DFT results

crystal & symmetry & theory & result \\
\hline
titanium manganese iridium silicide TiMnIrSi & F-43m, no. 216 & r²SCAN & electron polaron coupling constant α 0.250; stabilisation energy of the electron polaron 12 meV; effective mass of the electron polaron 0.50 m0; Frohlich coupling strength for holes 0.244; hole polaron binding energy 12 meV; effective mass of the hole polaron 0.51 m0 \\
Ruddlesden-Popper Ba3Zr2S7 & I4/mmm, no. 139 & r2SCAN+rVV10 and r2SCAN & electron polaron coupling constant α 1.51; stabilisation energy of the electron polaron 53 meV; effective mass of the electron polaron 0.46 m0; Frohlich coupling strength for holes 2.37; hole polaron binding energy 84 meV; effective mass of the hole polaron 1.4 m0 \\
LiCa2SiN3 & P21/c, no. 14 & r²SCAN & electron polaron coupling constant α 2.88; stabilisation energy of the electron polaron 185 meV; mean polar LO phonon energy 62 meV \\
strontium calcium vanadium oxide SrCa2V2O8 & R-3, no. 148 & r²SCAN & electron polaron coupling constant α 8.04; Frohlich coupling strength for holes 8.03; mean polar LO phonon energy 46 meV \\
BiSeCl & Pnma, no. 62 & r2SCAN+rVV10 and r2SCAN & electron polaron coupling constant α 1.69; stabilisation energy of the electron polaron 36 meV; effective mass of the electron polaron 0.66 m0; mean polar LO phonon energy 21 meV \\
calcium lanthanum titanium oxide CaLa2TiO6 & P21/c, no. 14 & r²SCAN & electron polaron coupling constant α 3.82; stabilisation energy of the electron polaron 276 meV; effective mass of the electron polaron 5.1 m0; mean polar LO phonon energy 69 meV \\
strontium aluminum oxide SrAl4O7 & Pmn21, no. 31 & r²SCAN & electron polaron coupling constant α 3.84; stabilisation energy of the electron polaron 165 meV; effective mass of the electron polaron 1.0 m0; Frohlich coupling strength for holes 14.2; mean polar LO phonon energy 41 meV \\
Ga2(HPO3)3 & P63/m, no. 176 & r²SCAN & electron polaron coupling constant α 2.83; stabilisation energy of the electron polaron 200 meV; effective mass of the electron polaron 1.5 m0; Frohlich coupling strength for holes 11.1; mean polar LO phonon energy 68 meV \\
BaYAgTe3 & Cmcm & r2SCAN+rVV10 and r2SCAN & electron polaron coupling constant α 1.36; stabilisation energy of the electron polaron 26 meV; effective mass of the electron polaron 0.77 m0; Frohlich coupling strength for holes 1.07; hole polaron binding energy 20 meV; effective mass of the hole polaron 0.43 m0 \\
cadmium beryllium selenide CdBeSe2 & Pmn21, no. 31 & r²SCAN & electron polaron coupling constant α 0.517; stabilisation energy of the electron polaron 18 meV; effective mass of the electron polaron 0.20 m0; Frohlich coupling strength for holes 1.22; hole polaron binding energy 42 meV; effective mass of the hole polaron 1.1 m0 \\
yttrium scandium tungsten nitride YScW2N6 & C2/c, no. 15 & r²SCAN & electron polaron coupling constant α 1.39; stabilisation energy of the electron polaron 101 meV; effective mass of the electron polaron 1.6 m0; Frohlich coupling strength for holes 1.24; hole polaron binding energy 90 meV; effective mass of the hole polaron 1.2 m0 \\
half-Heusler HoPtSb & - & r²SCAN & electron polaron coupling constant α 0.025; stabilisation energy of the electron polaron 0.43 meV; effective mass of the electron polaron 0.047 m0; Frohlich coupling strength for holes 0.056; hole polaron binding energy 0.97 meV; effective mass of the hole polaron 0.24 m0 \\